DFT results

| Crystal | Symmetry | Functional | Remark | Result |
|---|---|---|---|---|
| Ba2C | P2_1/c | DFT-r2SCAN | - | magnetic moment 0.00 μB per formula unit |
| MnPd | Pm-3m | SCAN | in its own antiferromagnetic order | net magnetic moment 0.00 μB/formula unit |
| ScGa2 | Cmcm | BEEF-vdW | - | total spin moment 0.00 μB per formula unit |
| CdMgSr3Sb2Te2 | R3m | r2SCAN+rVV10 | - | total spin moment 0.00 μB/formula unit |
| CuPdRb2F6 | Fm-3m | DFT-PBEsol | another spin order may be lower | magnetic moment 0.60 μB/formula unit |
| HfAg2Te3 | C2/m | r2SCAN+rVV10 | - | net moment 0.00 μB/formula unit |
| Sr2MnP3O11 | P2_1/c | r2SCAN+U | the magnetic order is undecided | net moment per formula unit 4.00 μB |
| Ni2CoBa6Ge3 | Cm | DFT-HSE06 | another spin order may be lower | net magnetic moment 2.66 μB per formula unit |
| FeMoO5P | P4_122 | r2SCAN+U | - | net magnetic moment 0.00 μB per formula unit |
| MnHf3N | Cmcm | DFT-r2SCAN | - | magnetic moment 0.00 μB per formula unit |
| WNaF4 | P2/c | r2SCAN+U | - | net magnetic moment 0.00 μB per formula unit |
| Sr2Ge3O8 | C2/m | r2SCAN0 | - | magnetic moment per formula unit 0.00 μB |
| Nb2RuO6 | Pbcn | r2SCAN+U | - | magnetic moment per formula unit 0.00 μB |
| Al2Be3Y3Si | P-62m | DFT-r2SCAN | - | total magnetic moment 0.00 μB per formula unit |
| covellite CuS | P63/mmc | r2SCAN+D3 | - | total spin moment 0.00 μB/formula unit |
| WKO3F | P2_1/m | DFT-r2SCAN | - | magnetic moment per formula unit 0.00 μB |